First-principles data

With r2SCAN+rVV10 shifted to the HSE06 gap, we obtain for GaNpBr4 (space group Imma) a long-wavelength refractive index of 1.93, an ε_∞ of 3.73, a n(589 nm) of 2.00, a static electronic birefringence of 0.108, an optical birefringence at 589 nm of 0.148 and an Abbe number of 17.

Calculations on Al6Ti7 (space group R-3m, No. 166) with r2SCAN yield a hyperbolic spectral bandwidth Δ(ħω) of 0.00 eV and an avg. Im ε_inter for λ from 800 to 2500 nm of 44.

With HSE06, we obtain for CuVZr (space group Imma, No. 74) (lattice parameters set to ZrVIr values) a degree of spin polarisation around E_F of -18.12 % and a maximum site-projected spin moment of 2.153 Bohr magnetons.

With SevenNet-0 (machine-learned potential), we obtain for Si2VZr2 (space group P4/mbm, No. 127) a bulk modulus B of 150 GPa.